DFT results

Compound & Space group & Theory & Result \\
\hline
orthorhombic Ca$_{2}$NbN$_{3}$ & Cmc2$_{1}$ & r2SCAN & Ca RMS displacement per axis at 0 K 0.047 Å; Nb RMS displacement per axis at 0 K 0.033 Å; N RMS displacement per axis at 0 K 0.057 Å \\
Zn3MnSe4 & P-43m & r2SCAN & Zn RMS displacement per axis at 0 K 0.050 Å; Mn RMS displacement per axis at 0 K 0.048 Å; Se RMS displacement per axis at 0 K 0.044 Å \\
AgCo5S8 & F-43m & r2SCAN & Ag RMS displacement per axis at 0 K 0.040 Å; Co RMS displacement per axis at 0 K 0.039 Å; S RMS displacement per axis at 0 K 0.046 Å \\
hexagonal La$_{3}$CuSiS$_{7}$ & P6$_{3}$ & r2SCAN & La RMS displacement per axis at 0 K 0.036 Å; Cu RMS displacement per axis at 0 K 0.049 Å; Si RMS displacement per axis at 0 K 0.047 Å; S RMS displacement per axis at 0 K 0.052 Å \\
rhombohedral NiSnO$_{3}$ & R$\bar{3}$ & r²SCAN+U & Ni RMS displacement per axis at 0 K 0.039 Å; Sn RMS displacement per axis at 0 K 0.030 Å; O RMS displacement per axis at 0 K 0.052 Å \\
tetragonal CuHg$_{2}$GaS$_{4}$ & I$\bar{4}$ & r2SCAN & Cu RMS displacement per axis at 0 K 0.054 Å; Hg RMS displacement per axis at 0 K 0.045 Å; Ga RMS displacement per axis at 0 K 0.044 Å; S RMS displacement per axis at 0 K 0.051 Å \\
trigonal CaScIrO$_{6}$ & P$\bar{3}$1c & r2SCAN & Ca RMS displacement per axis at 0 K 0.050 Å; Sc RMS displacement per axis at 0 K 0.046 Å; Ir RMS displacement per axis at 0 K 0.029 Å; O RMS displacement per axis at 0 K 0.058 Å \\
orthorhombic Rb$_{2}$Co$_{3}$S$_{4}$ & Ibam & r2SCAN & Rb RMS displacement per axis at 0 K 0.054 Å; Co RMS displacement per axis at 0 K 0.048 Å; S RMS displacement per axis at 0 K 0.055 Å \\
monoclinic ordered CdSnAs$_{0.5}$P$_{1.5}$ & C2 & r²SCAN+rVV10 & Cd RMS displacement per axis at 0 K 0.046 Å; Sn RMS displacement per axis at 0 K 0.039 Å; As RMS displacement per axis at 0 K 0.043 Å; P RMS displacement per axis at 0 K 0.050 Å \\
tetragonal Bi$_{2}$O$_{2}$Se & I4/mmm & r2SCAN & Bi RMS displacement per axis at 0 K 0.035 Å; O RMS displacement per axis at 0 K 0.057 Å; Se RMS displacement per axis at 0 K 0.051 Å \\
monoclinic UO$_{2}$(O$_{2}$)·4H$_{2}$O & C2/c & r²SCAN+rVV10 & U RMS displacement per axis at 0 K 0.033 Å; O RMS displacement per axis at 0 K 0.071 Å; H RMS displacement per axis at 0 K 0.138 Å \\
orthorhombic Sr$_{3}$GeO & Pnma & r²SCAN+rVV10 & Sr RMS displacement per axis at 0 K 0.045 Å; Ge RMS displacement per axis at 0 K 0.048 Å; O RMS displacement per axis at 0 K 0.061 Å \\
tetragonal Ba$_{4}$TiSb$_{4}$ & P4$_{2}$/nmc & r²SCAN+rVV10 & Ba RMS displacement per axis at 0 K 0.043 Å; Ti RMS displacement per axis at 0 K 0.045 Å; Sb RMS displacement per axis at 0 K 0.043 Å \\
CoSbS3 & Pnma & r2SCAN & Co RMS displacement per axis at 0 K 0.039 Å; Sb RMS displacement per axis at 0 K 0.043 Å; S RMS displacement per axis at 0 K 0.049 Å \\
BaCuF5 & Immm & r2SCAN & Ba RMS displacement per axis at 0 K 0.041 Å; Cu RMS displacement per axis at 0 K 0.043 Å; F RMS displacement per axis at 0 K 0.069 Å \\
monoclinic KMo$_{5}$O$_{13}$ & P2$_{1}$ & r²SCAN+U & K RMS displacement per axis at 0 K 0.067 Å; Mo RMS displacement per axis at 0 K 0.033 Å; O RMS displacement per axis at 0 K 0.057 Å \\
Cd2ZnSe2S & Cmc21 & r²SCAN+rVV10 & Cd RMS displacement per axis at 0 K 0.047 Å; Zn RMS displacement per axis at 0 K 0.049 Å; Se RMS displacement per axis at 0 K 0.045 Å; S RMS displacement per axis at 0 K 0.052 Å \\
rhombohedral NbSeI & R3m & r²SCAN+rVV10 & Nb RMS displacement per axis at 0 K 0.036 Å; Se RMS displacement per axis at 0 K 0.041 Å; I RMS displacement per axis at 0 K 0.038 Å \\
monoclinic CaPdSi & P2$_{1}$/c & r2SCAN & Ca RMS displacement per axis at 0 K 0.052 Å; Pd RMS displacement per axis at 0 K 0.040 Å; Si RMS displacement per axis at 0 K 0.053 Å \\
orthorhombic Na$_{3}$NpO$_{4}$ & Fmmm & r2SCAN & Na RMS displacement per axis at 0 K 0.067 Å; Np RMS displacement per axis at 0 K 0.027 Å; O RMS displacement per axis at 0 K 0.059 Å \\
monoclinic Ca$_{2}$AlVO$_{5}$ & Cm & r²SCAN+U & Ca RMS displacement per axis at 0 K 0.048 Å; Al RMS displacement per axis at 0 K 0.043 Å; V RMS displacement per axis at 0 K 0.037 Å; O RMS displacement per axis at 0 K 0.057 Å \\
CuAl & C2/m & r2SCAN & Cu RMS displacement per axis at 0 K 0.045 Å; Al RMS displacement per axis at 0 K 0.051 Å \\
spinel Hf$_{3}$N$_{4}$ & - & r2SCAN & Hf RMS displacement per axis at 0 K 0.028 Å; N RMS displacement per axis at 0 K 0.051 Å \\
Na2BeSe2 & Ibam & r2SCAN & Na RMS displacement per axis at 0 K 0.074 Å; Be RMS displacement per axis at 0 K 0.072 Å; Se RMS displacement per axis at 0 K 0.046 Å \\